Calculated properties

compound; symmetry; method; density of electronic states at εF [per eV per atom]
Y2NiPtBi2; Pm; r2SCAN meta-GGA; 0.004
TaCrAlC (tantalum chromium aluminum carbide); No. 186; r2SCAN meta-GGA; 0.34
ScCu2Si2 (scandium copper silicide); No. 139; r2SCAN meta-GGA; 0.20
Ba2Ag4AuZn3; P-4m2; r2SCAN meta-GGA; 0.45
Cu-Al compound Cu3Al; No. 223; r2SCAN meta-GGA; 0.29
Sr-Pt-In compound Sr2Pt7In12; No. 174; r2SCAN meta-GGA; 0.32
Y-Pd-Sn compound YPd4Sn; No. 12; r2SCAN meta-GGA; 0.37
Zr3TaC4; Cmmm; r2SCAN meta-GGA; 0.19
Ba2MgPtO6; Fm-3m; r2SCAN meta-GGA; 0.29
Zr2NbFe5B2 (zirconium niobium iron boride); No. 127; r2SCAN meta-GGA; 0.36
V5Cr; Cmmm; r2SCAN meta-GGA; 1.26
Co-Rh-Ir compound CoRh2Ir; No. 8; r2SCAN meta-GGA; 0.98